Calculated properties

crystal & space group & method & real part of the dielectric constant at a wavelength of 633 nm & ε″(633 nm) \\
\hline
CuIrZr$_2$ & Pmc2$_1$, #26 & DFT-r2SCAN & 1.3 & 23 \\
PtRh$_2$Ti & P4/mmm, #123 & DFT-r2SCAN & 2.4 & 45 \\
Al$_3$CuCa$_3$Si$_2$ & P$\bar{6}$2m, #189 & DFT-r2SCAN & -0.25 & 30 \\
AlGaSc & P$\bar{6}$m2, #187 & DFT-r2SCAN & 0.59 & 22 \\
Ac$_4$B$_4$Br$_5$ & C2/m, #12 & r²SCAN+rVV10 & 7.1 & 3.0 \\
GaPt$_6$La$_2$Si & Pmmn, #59 & DFT-r2SCAN & -1.2 & 19 \\
GaInNi$_2$ & P4/mmm, #123 & DFT-r2SCAN & 1.2 & 17 \\
AlPd$_3$Y$_2$Ge$_4$ & P$\bar{4}$m2, #115 & DFT-r2SCAN & 2.2 & 19 \\